Task: estimate the DFT (r2SCAN) result for CrCoIr6 (P4/mmm, tetragonal).
Answer: m(Cr) -2.32 μB and m(Co) 2.07 μB

Task: estimate the r2SCAN+rVV10 result for C20H30F6FeP (C2/m, monoclinic).
Answer: m(Fe) 1.05 μB